Computed values

Calculations on BiOI in P4/nmm with PBE yield a unit cell volume of 168.9 Å³ and a number of atoms in the cell of 6.

With GAM, we obtain for cubic perovskite SrSiO3 a unit-cell volume (5 atoms) of 50.85 Å³ and a volume per atom of 10.17 Å³.

Calculations on TaWZr2S8 in P3m1 with rVV10 yield a cell volume (12 atoms) of 252.6 Å³ and a volume per atom of 21.05 Å³.

With PET-OMat-S+D3(BJ) (machine-learned potential), we obtain for ScGaIn2N4 in Pm a cell volume of 114.1 Å³ and a number of formula units Z of 1.

Calculations on Ni2Al in I4/mmm with r2SCAN yield a unit cell volume of 67.50 Å³ and a number of formula units Z of 2.

With PBEsol, we obtain for ordered Mg0.5Zn1.5GaPN4 in P1 a cell volume V of 170.8 Å³ and a number of atoms in the cell of 16.

With optB86b-vdW, we obtain for InCl3 in C2/m a unit cell volume of 426.7 Å³ and a number of atoms in the cell of 16.

With r2SCAN, we obtain for CrZr3N6 in Cmc21 a unit-cell volume of 477.2 Å³ and a number of atoms in the cell of 40.

Calculations on CsMgHfF7 in Cmcm with r2SCAN+rVV10 yield a unit-cell volume (40 atoms) of 592.8 Å³.

Calculations on TiTaPt2Al4 in Pmm2 with EAM (force field) yield a cell volume V (Z = 1) of 131.2 Å³.

With PBEsol, we obtain for RuAl6Si2 in P-62m a cell volume V (9 atoms) of 141.5 Å³ and a volume per atom of 15.72 Å³.

Calculations on La2NH3 in I-42d with HSE06 yield a volume of the unit cell (Z = 4) of 384.2 Å³.

Calculations on PdGaAl in F-43m with r2SCAN yield a unit cell volume of 205.6 Å³ and a number of formula units Z of 4.

Calculations on CaZn2TiTaN5 in Cc with HSE06 yield a cell volume (Z = 4) of 538.4 Å³ and a volume per atom of 13.46 Å³.

Calculations on RaBaCe2As4 in Imma with r2SCAN+rVV10 yield a cell volume of 1004 Å³, a number of atoms in the cell of 32 and a volume per atom of 31.39 Å³.

With PBE+U, we obtain for Ag2NiPtO4 in Pc a cell volume of 217.3 Å³, a number of formula units Z of 2 and a volume per atom of 13.58 Å³.